DFT results

| Compound | Space group | Theory | Remark | Result |
|---|---|---|---|---|
| Al4GaP3Se3 | Pmm2 | DFT-PBEsol | - | cell volume V (Z = 1) 243.7 Å³ |
| Al2CuCo3 | P4mm, #99 | DFT-HSE06 | doubtful: it relaxed to a cell whose proportions differ from the given one's by over 8% | cell volume V 76.35 Å³; number of formula units Z 1 |